{"compound": "Mn2AlGa2", "space_group": "Cmmm", "method": "DFT (PBE)", "remark": "another spin order may be lower", "magnetic moment [μB/formula unit]": 5.38}